SrIn₄Se₇ in Pmn2₁, no. 31 by r2SCAN+rVV10 shifted to the HSE06 gap -> n (E ∥ a, λ = 589 nm) 2.88, index of refraction along b at a wavelength of 589 nm 2.81, refractive index at 589 nm for light polarized along c 2.68
CsKAu₄P₂ in I-4m2, no. 119 by r2SCAN+rVV10 shifted to the HSE06 gap -> RI at 589 nm (polarization ⊥ c) 2.41, refractive index at 589 nm for light polarized along c 4.95